Task: estimate the r2SCAN result for Sr2Pd2GaAl (Ibam).
Answer: E above hull 72 meV atom⁻¹, cohesive energy (E_coh) 3.68 eV atom⁻¹, D(E_F) 0.56 per eV per atom, bare electronic specific heat coefficient γ 7.92 mJ/(mol K²) and ρ 5.56 g cm⁻³